Simulation summary

KCdAs [P4/nmm] by r2SCAN meta-GGA => density 4.55 g/cm³, energy above competing phases -102 meV/atom, cohesive energy 2.16 eV/atom